Pd6AlBBi in P-6 | SevenNet-l3i5 (machine-learned potential) | volume of the conventional unit cell: 137.3 Å³ | number of atoms in the cell: 9